Computed values

TaZn3 (P63/mmc, no. 194) by DFT (PBEsol) (remark: without LO-TO splitting) -> highest-frequency Γ mode without LO–TO splitting 237 cm^-1
Al2AsP (P-4m2, no. 115), magnesium substituting for aluminum, in the growth that favours it most by r2SCAN with HSE06 band edges (remark: further charges may be stable) -> defect formation energy ΔHD,q (q = 0, EF = EV) 1.23 eV, defect formation energy ΔHD,q (q = -1, EF = EV) 1.73 eV
HfTiGe2O8 (I-4m2, no. 119) by hybrid DFT (HSE06) -> theoretical bandgap energy 4.5 eV
Fm-3m Al(100) on R3c ZnSnO3(11-20) by r2SCAN+rVV10 with HSE06 band edges (remark: this method failed a lab check: a barrier's change between two metals on one substrate) -> Schottky barrier to the conduction band -0.182 eV, Schottky barrier to the valence band 3.33 eV
RbV3O8 (P21/m) by DFT (r2SCAN) -> principal component of the electric field gradient at the rubidium site -4.85 ×10²¹ V/m², EFG asymmetry (Rb) 0.64, absolute value of the nuclear quadrupole coupling constant of rubidium 15.7 MHz, maximum rubidium nuclear quadrupole resonance (NQR) frequency 8.34 MHz
MgRhGe (P4/nmm, no. 129) by DFT (r2SCAN) -> Rh–Ge nearest-neighbor distance 2.51 Å, Mg–Ge nearest-neighbor distance 2.76 Å
Au2Ir2Te5 (P21/m) by r2SCAN+rVV10 -> cell volume per atom 24 Å³/atom
CaC12 (P6/mmm) by r2SCAN+rVV10 -> reflectance trough wavelength 400 nm, reflectance at the dip minimum 15 %
PmHICl (R3m, no. 160) by r2SCAN+rVV10 shifted to the HSE06 gap -> RI (long-wavelength limit) 2.16, high-frequency dielectric constant ε∞ 4.64, 589 nm refractive index 2.23, Δn (long-wavelength limit) 0.083, optical birefringence at 589 nm 0.100, V-number 20
Ag4Hg3Sn2Se9 (P1), electrons by r2SCAN with spin–orbit coupling (remark: The undoped crystal's own electrons and holes change the coefficient by 10 μV/K or more up to 10¹⁸ per cm³ at 900 K, and the second set's often at heavier doping and lower temperature too. Those values hang on the gap, and on giving electrons and holes the same relaxation time. r2SCAN usually makes a gap too narrow. HSE06 gives these bands a gap of 0.95 eV) -> highest power factor normalised by the relaxation time at room temperature 1.5 ×10¹⁰ W/(m K² s), highest power factor normalised by the relaxation time at 600 K 4.0 ×10¹⁰ W/(m K² s), highest power factor normalised by the relaxation time at 900 K 7.3 ×10¹⁰ W/(m K² s)
Sc6GeP2S3 (C2/m, no. 12) by DFT (r2SCAN) -> second-order elastic constant C44 88.7 GPa, second-order elastic constant C55 60.1 GPa, second-order elastic constant C66 57.9 GPa, second-order elastic constant C15 14.9 GPa, second-order elastic constant C25 -7.1 GPa, second-order elastic constant C35 -6.1 GPa
Zr6RuZn (I4/mmm, no. 139) by DFT (r2SCAN) -> CIE L* 82, a* 0.00, colour coordinate b* 7, C*ab 7
Co3PdNi2 (P2/m) by hybrid DFT (HSE06) -> magnetic moment 1.4 μB/atom
Sr2CoOsO6 (I4/m, no. 87) by DFT (r2SCAN) -> DOS at the Fermi level (SOC included) 0.20 per eV per atom
LaZnGaAl2 (I-4m2, no. 119) by DFT (r2SCAN) -> mass per unit volume 5.33 g/cm3
Rh3Bi2As2 (P21/c, no. 14) by DFT (r2SCAN) -> Rh–As nearest-neighbor distance 2.42 Å, Rh–Bi nearest-neighbor distance 2.71 Å
V2NiPt3 (Pmm2, no. 25) by DFT (r2SCAN) -> worst-axis resistivity scaling figure of merit ρ0 × λ 38.4 ×10⁻¹⁶ Ω m²
Hf2Co (Fd-3m) by PBEsol+DMFT at 600 K with a fixed double counting -> spectral weight on magnetic ions normalised to the total at the poorer edge of the DMFT energy gap, assigned 0 if there is no gap or a broad band sets it 0.00 %
GaAlO2 (R-3m) by PET-MAD-S 1.6 (machine-learned potential) -> lowest optical phonon frequency at Γ (imaginary shown as negative) 146.3 cm^-1
CaMn6AlGe5 (Cm) by DFT (r2SCAN) -> Al–Ge nearest-neighbor distance 2.48 Å, Mn–Ge nearest-neighbor distance 2.53 Å, Ca–Ge nearest-neighbor distance 2.82 Å
BaCa2Bi2 (P-3m1, no. 164) by DFT-LDA -> electron effective mass m* 0.46 mₑ
SrMgPdGe2 (I-4m2, no. 119) by DFT (r2SCAN) -> Fermi-level DOS projected onto Sr 4d orbitals (per eV per Sr atom) 0.26, Fermi-level DOS projected onto Pd 4d orbitals (per eV per Pd atom) 0.27, Fermi-level DOS projected onto Ge 4s orbitals (per eV per Ge atom) 0.031, Fermi-level DOS projected onto Ge 4p orbitals (per eV per Ge atom) 0.40
AgPtBr2F4 (C2/m, no. 12) by DFT (r2SCAN) -> R(450 nm) 19 %, R(550 nm) 22 %, R(633 nm) 26 %, R(650 nm) 25 %
PaPt3 (P63/mmc, no. 194) by PBEsol with spin–orbit coupling -> superconducting critical temperature Tc at μ* = 0.10 0.00 K, superconducting critical temperature Tc at μ* = 0.16 0.00 K